Compound & Space group & Method & Calculated VBM–CBM gap [eV] \\
\hline
CaPb intermetallic & P4/mmm, no. 123 & SOGGA & 0.00 \\
barium calcium fluoride (BaCa$_{2}$F$_{7}$) & C2/m, no. 12 & HSE06 & 1.38 \\